{"formula": "Mn15O20Br6", "sg": "Fm-3m", "xc": "r2SCAN+U", "isochoric specific heat at 298 K [J/(g K)]": 0.491}
{"formula": "Ni2FeSbO6", "sg": "R3", "xc": "r2SCAN+U", "isochoric specific heat at 298 K [J/(g K)]": 0.482}
{"formula": "MgCN2", "sg": "R-3m", "xc": "r2SCAN", "isochoric specific heat at 298 K [J/(g K)]": 0.991}
{"formula": "La4N2S3", "sg": "C2/m", "xc": "r2SCAN+rVV10", "isochoric specific heat at 298 K [J/(g K)]": 0.296}
{"formula": "CaNi2TeO6", "sg": "R3", "xc": "r2SCAN+U", "isochoric specific heat at 298 K [J/(g K)]": 0.496}
{"formula": "LaAlTe2", "sg": "Pm", "xc": "r2SCAN+rVV10", "isochoric specific heat at 298 K [J/(g K)]": 0.227}
{"formula": "SrZnCl4", "sg": "I41/a", "xc": "r2SCAN+rVV10", "isochoric specific heat at 298 K [J/(g K)]": 0.480}
{"formula": "GaSCl", "sg": "Pmn21", "xc": "r2SCAN+rVV10", "isochoric specific heat at 298 K [J/(g K)]": 0.488}
{"formula": "Si2ON2", "sg": "Cmc21", "xc": "r2SCAN", "isochoric specific heat at 298 K [J/(g K)]": 0.673}
{"formula": "K2AlF5", "sg": "P4/mmm", "xc": "r2SCAN", "isochoric specific heat at 298 K [J/(g K)]": 0.832}
{"formula": "tetradymite Bi2Te2S", "xc": "r2SCAN+rVV10", "isochoric specific heat at 298 K [J/(g K)]": 0.173}
{"formula": "Li2ThP2", "sg": "P-3m1", "xc": "r2SCAN", "isochoric specific heat at 298 K [J/(g K)]": 0.357}
{"formula": "Li3Ba2TaN4", "sg": "C2/c", "xc": "r2SCAN", "isochoric specific heat at 298 K [J/(g K)]": 0.371}
{"formula": "BaTe2O6", "sg": "Cmcm", "xc": "r2SCAN", "isochoric specific heat at 298 K [J/(g K)]": 0.355}
{"formula": "MnSb2F12", "sg": "P-1", "xc": "r2SCAN+U+rVV10", "isochoric specific heat at 298 K [J/(g K)]": 0.575}
{"formula": "CrVO4-type InPO4", "sg": "Cmcm", "xc": "r2SCAN", "isochoric specific heat at 298 K [J/(g K)]": 0.470}
{"formula": "Ba5Tm8Zn4O21", "sg": "I4/m", "xc": "r2SCAN", "isochoric specific heat at 298 K [J/(g K)]": 0.303}
{"formula": "Tl3NbSe4", "sg": "I-43m", "xc": "r2SCAN+rVV10", "isochoric specific heat at 298 K [J/(g K)]": 0.189}
{"formula": "CuV2O6", "sg": "C2/c", "xc": "r2SCAN", "isochoric specific heat at 298 K [J/(g K)]": 0.626}
{"formula": "chalcopyrite BeSnAs2", "xc": "r2SCAN", "isochoric specific heat at 298 K [J/(g K)]": 0.314}
{"formula": "LiCu2AsS4", "sg": "I-42m", "xc": "r2SCAN", "isochoric specific heat at 298 K [J/(g K)]": 0.530}